DFT results

Formula, Space group, Case, Method, Result
MgAuF₅, P1̄, -, r2SCAN, calculated E_gap 2.8 eV
Cs₃OCl, Pnma, conduction-band electrons, r²SCAN with spin–orbit coupling, "max. power factor/τ (Seebeck magnitude ≥ 100 μV/K, T = 300 K) 2.6 ×10¹⁰ W/(m K² s); max. power factor/τ (Seebeck magnitude ≥ 100 μV/K, T = 600 K) 8.0 ×10¹⁰ W/(m K² s); max. power factor/τ (Seebeck magnitude ≥ 100 μV/K, T = 900 K) 18 ×10¹⁰ W/(m K² s)"
P42/mnm NiF2(100) on Fm-3m RbBr(100), -, -, r²SCAN+rVV10, separation work 0.42 J/m²; minimum interfacial distance 2.62 Å; interfacial dipole 2.00 eV
chalcopyrite-type BeSiP₂, -, -, r2SCAN, largest linear electro-optic coefficient 0.93 pm/V; largest EO figure of merit n³r 23.7 pm/V; max. EO figure of merit n³r/ε_r (ε_r parallel to the field) 2.41 pm/V